- FeCu2Zn4 in I4/mmm: optB86b-vdW net moment 0.3 μB per atom
- FeCoSi in P63/mmc: WC net moment 0.8 μB per atom
- Sr11Ag4In9 in Cmmm: r²SCAN net moment 0.0 μB per atom
- AgNi2IO6 in R3, -1% biaxial strain in the (0001) plane: GAM (remark: not the ground state) net moment 0.2 μB per atom
- Rb2PbLa6SnTe6 in Fm-3m: r2SCAN+rVV10 net moment 0.0 μB per atom
- MnCoPtGa, (110) film, about 8 Å thick, with Ni for the outermost Co: r²SCAN net moment 1.3 μB per atom
- Nb7Ru6B8 in Immm: r²SCAN (remark: the magnetic order is undecided) net moment 0.1 μB per atom
- CaNi5 in P6/mmm: r2SCAN+rVV10 net moment 0.4 μB per atom
- BiTiO3 in Cc: r2SCAN+U+rVV10 net moment 0.0 μB per atom
- spinel MnGa2O4: r2SCAN+U net moment 0.0 μB per atom
- Ga2AlSb3 in I-4m2: r2SCAN+rVV10 net moment 0.0 μB per atom
- Li2NiGe3O8 in P4332: r2SCAN+U net moment 0.1 μB per atom
- YSc3C3 in P213: r2SCAN+rVV10 net moment 0.0 μB per atom
- CaMnTi2N4 in Cmcm: r²SCAN net moment 0.0 μB per atom
- GdH3 in P63/mmc: PBEsol+SOC net moment 1.7 μB per atom
- K3Y2CrSe6 in C2/m: r2SCAN+rVV10 net moment 0.2 μB per atom
- Cu5RuO4 in P2/m: r²SCAN (remark: the magnetic order is undecided) net moment 0.0 μB per atom
- full-Heusler MnCo2Al, (110) biaxial strain, ε = +1.6%: GGA-PBEsol net moment 1.0 μB per atom [lab value: unstrained MnCo2Al (Fm-3m): saturation moment per atom = 1.01 μB (bulk)]
- CuInO3 in R3m: r²SCAN net moment 0.0 μB per atom
- Cd3SnP2S2 in I-42d: r2SCAN+rVV10 net moment 0.0 μB per atom
- NiPd8Ag2 in C2/m: r²SCAN net moment 0.3 μB per atom
- Sr2CdRhO6 in P21/c: r²SCAN net moment 0.0 μB per atom
- cryolite-type Na3CuF6: r²SCAN net moment 0.2 μB per atom
- GeSi2O6 in P42/mnm: r²SCAN net moment 0.0 μB per atom